Crystal & Space group & Method & Result \\
\hline
Zr₂TiNi₂Pd₂As₄ & #6 & DFT (r2SCAN) & mean Bader charge on zirconium atoms 1.65 e; mean Bader charge on titanium atoms 1.43 e; mean Bader charge on nickel atoms -0.15 e; mean Bader charge on palladium atoms -0.51 e; mean Bader charge on arsenic atoms -0.85 e \\
Ba₆RhAgAu & #163 & DFT (r2SCAN) & mean Bader charge on barium atoms 0.86 e; mean Bader charge on rhodium atoms -1.99 e; mean Bader charge on silver atoms -1.54 e; mean Bader charge on gold atoms -1.60 e \\
HfVSn₄ & #140 & DFT (r2SCAN) & mean Bader charge on hafnium atoms 1.17 e; mean Bader charge on vanadium atoms 0.61 e; mean Bader charge on tin atoms -0.45 e \\
MgZrIn₂ & #65 & DFT (r2SCAN) & mean Bader charge on magnesium atoms 1.44 e; mean Bader charge on zirconium atoms 0.80 e; mean Bader charge on indium atoms -1.12 e \\
Na₂ZnSn₃ & #8 & DFT (r2SCAN) & mean Bader charge on sodium atoms 0.83 e; mean Bader charge on zinc atoms -0.12 e; mean Bader charge on tin atoms -0.51 e \\
Mg₃Ga₂Sn₂ & #12 & DFT (r2SCAN) & mean Bader charge on magnesium atoms 1.53 e; mean Bader charge on gallium atoms -0.69 e; mean Bader charge on tin atoms -1.60 e \\
BaCuSn₂ & #63 & DFT (r2SCAN) & mean Bader charge on barium atoms 1.24 e; mean Bader charge on copper atoms -0.37 e; mean Bader charge on tin atoms -0.43 e \\
ScAgIn & P-6m2 & DFT (r2SCAN) & mean Bader charge on scandium atoms 1.44 e; mean Bader charge on silver atoms -0.85 e; mean Bader charge on indium atoms -0.59 e \\
Ca5Si2N6 & C2/m & DFT (r2SCAN) & mean Bader charge on calcium atoms 1.47 e; mean Bader charge on silicon atoms 3.07 e; mean Bader charge on nitrogen atoms -2.25 e \\
CeRuPO & #129 & DFT (r2SCAN) & mean Bader charge on cerium atoms 2.04 e; mean Bader charge on ruthenium atoms -0.18 e; mean Bader charge on phosphorus atoms -0.56 e; mean Bader charge on oxygen atoms -1.30 e \\
V6FeCo & P4/mmm & DFT (r2SCAN) & mean Bader charge on vanadium atoms 0.42 e; mean Bader charge on iron atoms -1.18 e; mean Bader charge on cobalt atoms -1.34 e \\
La₂YSc & #12 & DFT (r2SCAN) & mean Bader charge on lanthanum atoms -0.06 e; mean Bader charge on yttrium atoms 0.39 e; mean Bader charge on scandium atoms -0.26 e \\
PdSBr₃ & #15 & r²SCAN+rVV10 & mean Bader charge on palladium atoms 0.63 e; mean Bader charge on sulfur atoms 0.06 e; mean Bader charge on bromine atoms -0.23 e \\
YSc₃Fe & #221 & DFT (r2SCAN) & mean Bader charge on yttrium atoms 0.76 e; mean Bader charge on scandium atoms 1.06 e; mean Bader charge on iron atoms -3.94 e \\
Sc₃TiFe₈ & #160 & DFT (r2SCAN) & mean Bader charge on scandium atoms 1.43 e; mean Bader charge on titanium atoms 1.16 e; mean Bader charge on iron atoms -0.68 e \\
KPbCrCl6 & P312 & r²SCAN+U+rVV10 & mean Bader charge on potassium atoms 0.88 e; mean Bader charge on lead atoms 1.34 e; mean Bader charge on chromium atoms 1.68 e; mean Bader charge on chlorine atoms -0.65 e \\
Zn2P2S7 & C2 & DFT (r2SCAN) & mean Bader charge on zinc atoms 0.97 e; mean Bader charge on phosphorus atoms 1.59 e; mean Bader charge on sulfur atoms -0.73 e \\
BaPb3Ti4O12 & Pmm2 & DFT (r2SCAN) & mean Bader charge on barium atoms 1.58 e; mean Bader charge on lead atoms 1.43 e; mean Bader charge on titanium atoms 2.29 e; mean Bader charge on oxygen atoms -1.25 e \\
RbHgCdBr₅ & #15 & r²SCAN+rVV10 & mean Bader charge on rubidium atoms 0.86 e; mean Bader charge on mercury atoms 0.70 e; mean Bader charge on cadmium atoms 1.10 e; mean Bader charge on bromine atoms -0.53 e \\
Sc₄GaSe₂S & #10 & DFT (r2SCAN) & mean Bader charge on scandium atoms 1.59 e; mean Bader charge on gallium atoms -1.88 e; mean Bader charge on selenium atoms -1.46 e; mean Bader charge on sulfur atoms -1.58 e \\
Ca₂ZnIn & #123 & DFT (r2SCAN) & mean Bader charge on calcium atoms 1.31 e; mean Bader charge on zinc atoms -1.08 e; mean Bader charge on indium atoms -1.53 e \\
Ba₅Ir₂O₁₀ & #20 & DFT (r2SCAN) & mean Bader charge on barium atoms 1.57 e; mean Bader charge on iridium atoms 1.91 e; mean Bader charge on oxygen atoms -1.17 e \\
Ag₅Al₃ & #1 & DFT (r2SCAN) & mean Bader charge on silver atoms -0.53 e; mean Bader charge on aluminum atoms 0.88 e \\
Li2HgPdBr6 & P1 & r²SCAN+rVV10 & mean Bader charge on lithium atoms 0.91 e; mean Bader charge on mercury atoms 0.71 e; mean Bader charge on palladium atoms 0.50 e; mean Bader charge on bromine atoms -0.51 e \\
SrPtZn₄ & #187 & DFT (r2SCAN) & mean Bader charge on strontium atoms 1.35 e; mean Bader charge on platinum atoms -1.27 e; mean Bader charge on zinc atoms -0.02 e \\
AgGaO(SeO₄) & #15 & DFT (r2SCAN) & mean Bader charge on silver atoms 0.75 e; mean Bader charge on gallium atoms 2.03 e; mean Bader charge on selenium atoms 2.95 e; mean Bader charge on oxygen atoms -1.15 e \\
MoO3 & Pc & r²SCAN+rVV10 & mean Bader charge on molybdenum atoms 2.88 e; mean Bader charge on oxygen atoms -0.96 e \\
beryllium polyphosphate & #20 & DFT (r2SCAN) & mean Bader charge on beryllium atoms 1.79 e; mean Bader charge on phosphorus atoms 3.92 e; mean Bader charge on oxygen atoms -1.60 e \\
Mn₂Nb₃VO₁₂ & #7 & r²SCAN+U & mean Bader charge on manganese atoms 1.65 e; mean Bader charge on niobium atoms 2.84 e; mean Bader charge on vanadium atoms 2.36 e; mean Bader charge on oxygen atoms -1.18 e \\
Nb2GeB & P63/mmc & DFT (r2SCAN) & mean Bader charge on niobium atoms 1.23 e; mean Bader charge on germanium atoms -0.86 e; mean Bader charge on boron atoms -1.59 e \\
Sc2Fe5ZnB2 & P4/mbm & DFT (r2SCAN) & mean Bader charge on scandium atoms 1.49 e; mean Bader charge on iron atoms -0.15 e; mean Bader charge on zinc atoms -0.31 e; mean Bader charge on boron atoms -0.96 e \\
TiCu3Zn4 & P4/mmm & DFT (r2SCAN) & mean Bader charge on titanium atoms 1.25 e; mean Bader charge on copper atoms -0.28 e; mean Bader charge on zinc atoms -0.11 e \\